Calculations on LaV₂Al₂₀ (No. 227) with r²SCAN0 yield a unit cell volume (184 atoms) of 3010 Å³. Calculations on MgHg₄SeTe₄ (No. 160) with DFT (r2SCAN) yield a unit cell volume (hexagonal axes, 30 atoms) of 1020 Å³. Calculations on CsCdSb (No. 129) with DFT (PBEsol) yield a cell volume of 212.0 Å³ and a number of formula units Z of 2. Calculations on CoPdGeSi (Pmn21) with DFT-LDA yield a unit cell volume of 106.6 Å³ and a number of atoms in the cell of 8. Calculations on Fr₂AgScBr₂Cl₄ (No. 139) with PET-MAD-S 1.6 (machine-learned potential) yield a unit cell volume of 614.7 Å³, a number of atoms in the cell of 20 and a volume per atom of 30.73 Å³. Calculations on BiSbSeS₂ (No. 160) with PET-OMat-S+D3(BJ) (machine-learned potential) yield a unit cell volume (hexagonal axes, 15 atoms) of 383.4 Å³ and a volume per atom of 25.56 Å³. Calculations on lithium sulphide (Li₂S) (No. 186) with hybrid DFT (HSE06) yield a cell volume V of 90.42 Å³ and a number of atoms in the cell of 6. Calculations on TiNbS₄ (No. 51) with DFT (r2SCAN) yield a cell volume V (Z = 2) of 244.3 Å³. Calculations on SiGe (No. 187) with DFT (r2SCAN) yield a cell volume (4 atoms) of 85.24 Å³ and a volume per atom of 21.31 Å³. With rev-vdW-DF2, we obtain for boron nitride (BN) (No. 187) a unit cell volume (4 atoms) of 35.63 Å³. Calculations on Fe3Co2 (R-3m) with DFT (PBE) yield a cell volume (hexagonal axes, Z = 3) of 171.9 Å³. With PBE+D3(BJ), we obtain for HfF₂Br₂ (No. 65) a unit-cell volume (10 atoms) of 287.1 Å³.